Task: estimate the r2SCAN+rVV10 result for MnTa3Nb8V4S8 (space group P4mm).
Answer: calculated band gap 0.00 eV

Q: What does HSE06 give for Na3LiCl4 (space group Imm2)?
A: The calculated band gap is 6.18 eV.

Q: What does LDA give for TiSi5C6 (space group P3m1)?
A: The calculated band gap is 1.09 eV.

Task: estimate the r2SCAN result for Ti4Zn2In3 (space group C2/m).
Answer: calculated band gap 0.00 eV